{"compound": "cubic Ba2FeLaO6", "space_group": "Fm-3m", "method": "r2SCAN+U", "rms displacement along one axis at 298 K (Ba) [Å]": 0.091, "rms displacement along one axis at 298 K (La) [Å]": 0.065, "rms displacement along one axis at 298 K (Fe) [Å]": 0.057, "rms displacement along one axis at 298 K (O) [Å]": 0.104}
{"compound": "tetragonal Ca3SnTe4", "space_group": "P4/mmm", "method": "r2SCAN+rVV10", "rms displacement along one axis at 298 K (Ca) [Å]": 0.109, "rms displacement along one axis at 298 K (Sn) [Å]": 0.132, "rms displacement along one axis at 298 K (Te) [Å]": 0.102}
{"compound": "orthorhombic GaMgO4Sc", "space_group": "Imma", "method": "r2SCAN", "rms displacement along one axis at 298 K (Mg) [Å]": 0.070, "rms displacement along one axis at 298 K (Sc) [Å]": 0.062, "rms displacement along one axis at 298 K (Ga) [Å]": 0.060, "rms displacement along one axis at 298 K (O) [Å]": 0.068}
{"compound": "vacancy-ordered double perovskite Cl6Rb2Ti", "method": "r2SCAN+rVV10", "rms displacement along one axis at 298 K (Rb) [Å]": 0.165, "rms displacement along one axis at 298 K (Ti) [Å]": 0.132, "rms displacement along one axis at 298 K (Cl) [Å]": 0.157}
{"compound": "monoclinic KNaO7P2Zn", "space_group": "P21/c", "method": "r2SCAN", "rms displacement along one axis at 298 K (K) [Å]": 0.162, "rms displacement along one axis at 298 K (Na) [Å]": 0.118, "rms displacement along one axis at 298 K (Zn) [Å]": 0.102, "rms displacement along one axis at 298 K (P) [Å]": 0.098, "rms displacement along one axis at 298 K (O) [Å]": 0.126}
{"compound": "monoclinic Cl8Mn3Tl2", "space_group": "C2/m", "method": "r2SCAN+U+rVV10", "rms displacement along one axis at 298 K (Tl) [Å]": 0.182, "rms displacement along one axis at 298 K (Mn) [Å]": 0.148, "rms displacement along one axis at 298 K (Cl) [Å]": 0.160}
{"compound": "BaPt2S4", "space_group": "P21/m", "method": "r2SCAN", "rms displacement along one axis at 298 K (Ba) [Å]": 0.123, "rms displacement along one axis at 298 K (Pt) [Å]": 0.085, "rms displacement along one axis at 298 K (S) [Å]": 0.099}
{"compound": "triclinic Ba3O6Sb2", "space_group": "P-1", "method": "r2SCAN", "rms displacement along one axis at 298 K (Ba) [Å]": 0.117, "rms displacement along one axis at 298 K (Sb) [Å]": 0.102, "rms displacement along one axis at 298 K (O) [Å]": 0.153}